DFT results

Task: estimate the r²SCAN result for IrNb2Zr [F-43m].
Answer: Zr 4d projected DOS at the Fermi level (states/eV per Zr atom) 0.34, Nb 4d projected DOS at the Fermi level (states/eV per Nb atom) 0.78 and Ir 5d projected DOS at the Fermi level (states/eV per Ir atom) 0.49

Task: estimate the r²SCAN result for WCaB4 [P6/mmm].
Answer: λ_dip (reflectance) 520 nm and reflectivity at the dip wavelength 39 %

Task: estimate the AM05 result for PtMn [P4/mmm] (+1% biaxial strain in the (100) plane).
Answer: total magnetic moment per atom 0.00 μB/atom

Q: What does r2SCAN+SOC give for HfCu2Ba2S5 [C2/m] (remark: The undoped crystal's own electrons and holes change the coefficient by 10 μV/K or more up to 10¹⁹ per cm³ at 600 K and up to 10²⁰ at 900 K, and the second set's often at heavier doping and lower temperature too. Those values, of which some even have their sign reversed, hang on the gap, and on giving electrons and holes the same relaxation time. r2SCAN usually makes a gap too narrow. HSE06 gives these bands a gap of 1.07 eV)?
A: The intrinsic Seebeck coefficient at 300 K with DOS scattering is -246 uV/K, the intrinsic Seebeck coefficient at 600 K with DOS scattering is -176 uV/K and the intrinsic Seebeck coefficient at 900 K with DOS scattering is -167 uV/K.

Q: What does r²SCAN give for Al3Pd2FeTi3 [P-62m]?
A: The optical reflectivity R at 450 nm is 49 %, the optical reflectivity R at 550 nm is 52 %, the optical reflectivity R at 633 nm is 53 % and the optical reflectivity R at 650 nm is 53 %.

Q: What does r2SCAN+U give for FeCr2IrO8 [Cmmm]?
A: The elastic constant C44 is 133 GPa, the elastic constant C55 is 92.3 GPa and the elastic constant C66 is 31.9 GPa.

Q: What does r2SCAN+U give for SnNiMgO4 [Imma] (at T = 600 K)?
A: The lattice thermal conductivity is 11 W/mK, the κ_lat without phonon-isotope scattering is 12 W/mK, the κph with boundary scattering for 100 nm grains is 6.4 W/mK, the lattice component of thermal diffusivity is 3.4 mm²/s, the constant-volume heat capacity is 3.35 MJ/(m³ K) and the heat-capacity-weighted anharmonic phonon linewidth as a percentage of frequency is 2.1.

Q: What does r²SCAN give for Sn2Rh7Sr3 [R-3m]?
A: The 400–700 nm absorption cross section per volume of a sphere in water in the small-particle limit is 20 μm²/μm³ and the 700–1350 nm absorption cross section per volume of a sphere in water in the small-particle limit is 4.1 μm²/μm³.

Task: estimate the r2SCAN+U result for MgV4O10·4H2O [P-1].
Answer: shear elastic modulus 21.8 GPa, elastic modulus 56.0 GPa, Poisson ratio (ν) 0.29, mass density 2.61 g cm⁻³, inverse volume compressibility 36.7 GPa and universal anisotropy index A^U 2.2

Task: estimate the r²SCAN result for Y4MgIr [F-43m].
Answer: real permittivity ε′ at 633 nm 0.38 and imaginary part of the dielectric constant at a wavelength of 633 nm 19

Q: What does PET-OMat-S (machine-learned potential) give for CV2 [P-3m1] (+1% uniaxial strain along [0001])?
A: The lowest optical phonon frequency at Γ (imaginary shown as negative) is 224.2 cm⁻¹.

Q: What does r²SCAN give for CuSrRbF6 [Imma]?
A: The calculated minimum direct band gap is 1.37 eV.

Task: estimate the r²SCAN result for the Y_Ca–Y_Ca pair in α-CaF2 (remark: the host may rearrange around Y_Ca–Y_Ca(0); the host may rearrange around Y_Ca(-1)).
Answer: complex binding energy (positive means attraction) for Y_Ca¹⁻ + Y_Ca¹⁺ ⇌ (Y_Ca–Y_Ca)⁰ 0.98 eV

Task: estimate the r²SCAN result for the (110) surface of Mg2HgCdS4 [I-42m] (ending in HgCdS2 over Mg2S2, from the bulk band edges).
Answer: surface EA 4.64 eV

Task: estimate the r²SCAN result for Cu2MgLa [R-3m].
Answer: ε″ (interband, 3 eV) 9.5 and ε″ (interband, 5 eV) 7.1

Q: What does r2SCAN+rVV10 give for AlS [R-3m]?
A: The average electron effective mass is 0.49 m₀.

Task: estimate the HSE result for Al3Ni5 [P3m1] (spin polarization neglected).
Answer: calculated band gap 0.00 eV

Task: estimate the GGA-PBEsol result for NiZrF6 [R-3].
Answer: elastic constant C44 16.81 GPa, largest local spin magnetic moment μ_spin 1.710 μ_B, VRH Poisson's ratio -0.153, polycrystalline longitudinal sound velocity 3.003 km/s, transverse acoustic velocity vT in polycrystalline form 2.260 km/s and elastic Debye temperature θD 290.0 K

Q: What does r2SCAN+U give for VBe2CsF8 [R-3]?
A: The V magnetic moment is 1.55 μ_B.

Task: estimate the r2SCAN+rVV10 result for Rb4Cd3SnCl12 [Im-3m].
Answer: formation enthalpy -1.76 eV/atom

Q: What does r²SCAN give for Y5CoRh4 [P4/mmm]?
A: The width of the hyperbolic frequency range is 0.00 eV and the mean imaginary dielectric constant ε₂ due to interband transitions at wavelengths of 800 to 2500 nm is 37.

Task: estimate the r2SCAN+rVV10 result for C2H6AlF4N5 [Fdd2].
Answer: EFG tensor eigenvalue Vzz for Al 0.93 ×10²¹ V/m², asymmetry parameter η of the Al EFG tensor 0.78, unsigned quadrupole coupling constant (QCC) of Al 3.30 MHz and frequency of the uppermost Al NQR line 0.904 MHz

Task: estimate the r2SCAN+rVV10 with HSE06 band edges result for C2/m Al2O3(100) on P63mc BeO(10-10).
Answer: VBO (Al2O3 − BeO) 1.17 eV and CBO (Al2O3 − BeO) -1.79 eV

Q: What does r²SCAN give for Ti4Ir2Zn3 [C2/m]?
A: The average QTAIM charge of Ti is 1.39 e, the average QTAIM charge of Ir is -2.29 e and the average QTAIM charge of Zn is -0.33 e.